Simulation summary

Task: estimate the derived from displacements and Berry phases for the dielectric response (r²SCAN) result for KO3 (space group I4/mcm).
Answer: lowest polar vibration 125 cm⁻¹